| crystal | symmetry | case | method | remark | result |
|---|---|---|---|---|---|
| rock-salt CaO | Fm-3m, cubic | Ca 2p core level, reference: calcium, in space group 225 | r2SCAN | - | binding energy with respect to the top of the valence band 343.58 eV; core-level ΔEb -2.62 eV; initial-state shift -5.15 eV; final-state contribution to the CLS 2.53 eV |
| Fe(110) on HfC(110) (rock salt structure) | - | - | r2SCAN+rVV10 | - | interface distance d_int 1.90 Å |
| In8Bi | I4/mmm | - | r2SCAN | - | intraband plasma frequency 7.32 eV; root mean square (RMS) electron velocity on the Fermi surface 10.7 ×10⁵ m/s; ρ0 × λ 10.3 ×10⁻¹⁶ Ω m²; minimum plasma energy ħω_p 7.11 eV; Drude plasma energy (maximum over directions) 7.74 eV; ρλ along the most favorable axis 9.40 ×10⁻¹⁶ Ω m² |
| rhombohedral EuSiF6 | R-3m, rhombohedral | - | r2SCAN | has imaginary modes; without LO-TO splitting | highest phonon wavenumber at q = 0 (without LO–TO splitting) 720 cm⁻¹ |